{"compound": "tetragonal H10O8S", "space_group": "P-421c, #114", "method": "r2SCAN+rVV10", "mean Bader basin volume (H) [Å³]": 1.5, "mean Bader basin volume (S) [Å³]": 3.6, "mean Bader basin volume (O) [Å³]": 18.0}
{"compound": "tetragonal ZnAuRhNb", "space_group": "P4mm, #99", "method": "r2SCAN meta-GGA", "mean Bader basin volume (Nb) [Å³]": 13.8, "mean Bader basin volume (Rh) [Å³]": 17.0, "mean Bader basin volume (Au) [Å³]": 19.9, "mean Bader basin volume (Zn) [Å³]": 11.2}
{"compound": "ScTi3Ru4", "space_group": "Pmmm", "method": "r2SCAN meta-GGA", "mean Bader basin volume (Sc) [Å³]": 9.4, "mean Bader basin volume (Ti) [Å³]": 9.3, "mean Bader basin volume (Ru) [Å³]": 20.4}
{"compound": "CuOsF7", "space_group": "Imma", "method": "r2SCAN+U", "mean Bader basin volume (Cu) [Å³]": 8.9, "mean Bader basin volume (Os) [Å³]": 10.5, "mean Bader basin volume (F) [Å³]": 14.8}